Calculated properties

r2SCAN+D4 run on AlSiCN in R3m, no. 160 finished: cell volume V (hexagonal axes, Z = 3) = 123.8 Å³
r2SCAN+rVV10 run on InSn₄Te₅ in Immm, no. 71 finished: unit-cell volume (Z = 2) = 625.4 Å³
PBEsol+D3(BJ) run on Ba₂SbI in P3m1, no. 156 finished: volume of the conventional unit cell = 192.2 Å³, number of formula units Z = 1
r2SCAN+SOC run on InGaSb₂ in R3m, no. 160 finished: volume of the unit cell (hexagonal axes) = 768.8 Å³, number of formula units Z = 6, volume per atom = 32.03 Å³